Calculated properties

Q: What does r2SCAN+U give for NiZnGeO4 (space group P4_122) (at 300 K)?
A: The lattice thermal conductivity is 21 W/(m K), the isotopically pure lattice thermal conductivity is 22 W/(m K), the lattice thermal conductivity in 100 nm grains is 8.6 W/(m K), the lattice thermal diffusivity is 7.0 mm²/s, the isochoric heat capacity is 3.01 MJ/(m³ K) and the heat capacity weighted anharmonic linewidth percent of frequency is 1.1.

Task: estimate the r2SCAN+rVV10 result for gold indium telluride (AuIn5Te8) (space group C2) (at 600 K).
Answer: lattice thermal conductivity (a) 0.45 W/(m K), lattice thermal conductivity (b) 0.40 W/(m K) and lattice thermal conductivity (c) 0.46 W/(m K)

Task: estimate the r2SCAN+U result for lithium indium molybdenum oxide (LiInMo3O8) (space group P3m1) (at 600 K).
Answer: lattice thermal conductivity (a) 8.6 W/(m K), lattice thermal conductivity (b) 8.6 W/(m K) and lattice thermal conductivity (c) 4.7 W/(m K)

Q: What does r2SCAN+rVV10 give for AlBS3 (space group Cmc21) (at 600 K)?
A: The lattice thermal conductivity is 8.6 W/(m K), the isotopically pure lattice thermal conductivity is 8.6 W/(m K), the lattice thermal conductivity in 100 nm grains is 6.0 W/(m K), the lattice thermal diffusivity is 3.7 mm²/s, the isochoric heat capacity is 2.32 MJ/(m³ K) and the heat capacity weighted anharmonic linewidth percent of frequency is 2.3.